DFT results

With HSE06, we obtain for the Ta-Ni-Sn compound TaNi2Sn (Fm-3m) an incompressibility of 200 GPa.
With r2SCAN, we obtain for calcium cobalt boride (CaCo4B4) (P42/n) an incompressibility of 207 GPa.
With r2SCAN, we obtain for TiTaCu (P4/nmm) an incompressibility of 158 GPa.
Calculations on silver metasilicate (P212121) with r2SCAN+rVV10 yield an incompressibility of 102 GPa.